First-principles data

Formula & Space group & Method & Reflectance (450 nm) [%] & Reflectance (550 nm) [%] & Reflectance (633 nm) [%] & Reflectance (650 nm) [%] \\
\hline
Ag5In6 & C2/m & r²SCAN & 81 & 81 & 85 & 85 \\
Sr-Ag-Zn compound Sr$_2$Ag$_6$Zn$_3$ & R$\bar{3}$c, #167 & r²SCAN & 71 & 72 & 73 & 74 \\
La-Ni compound La$_3$Ni$_4$ & Immm, #71 & r²SCAN & 56 & 60 & 61 & 62 \\
Pt-In-Sn compound Pt$_3$In$_2$Sn$_2$ & C2/m, #12 & r²SCAN & 50 & 51 & 58 & 59 \\
PdPtAl2 & P21 & r²SCAN & 47 & 45 & 54 & 56 \\
barium palladium antimonide Ba$_2$PdSb$_2$ & C2/m, #12 & r2SCAN+rVV10 & 36 & 38 & 37 & 37 \\
Y-Ni-Zn compound Y$_2$Ni$_7$Zn$_3$ & P2/m, #10 & r²SCAN & 56 & 62 & 62 & 62 \\
Ba-Ag-Sn compound BaAg$_4$Sn$_6$ & P$\bar{6}$m2, #187 & r²SCAN & 70 & 72 & 73 & 74 \\
La-Mg-Cu compound LaMg$_3$Cu$_8$ & R3m, #160 & r²SCAN & 51 & 65 & 69 & 70 \\
TaNbRu & P3m1 & r²SCAN & 63 & 65 & 66 & 66 \\
ordered CaMg$_{0.8}$Zn$_{0.2}$ & P4/mmm, #123 & r²SCAN & 57 & 59 & 59 & 59 \\
Sr$_3$In$_2$GeSi & Imm2, #44 & r²SCAN & 46 & 44 & 40 & 41 \\